Formula; Symmetry; System; experimental value; Theory; Result
MnO; F-43m; transition: Néel; MnO (fcc, Fm-3m): Curie-Weiss temperature = -610 K; r2SCAN+U fit to orders; "Curie-Weiss temperature by the fit to orders -1131 K; magnon bandwidth by the fit to orders 54 meV"
SrCrF4 (strontium chromium fluoride); P4/mmm, #123; transition: Néel; -; r2SCAN+U fit to orders; "Curie-Weiss temperature by the fit to orders -102 K; magnon bandwidth by the fit to orders 14 meV; magnon speed by the fit to orders 8.3 km/s"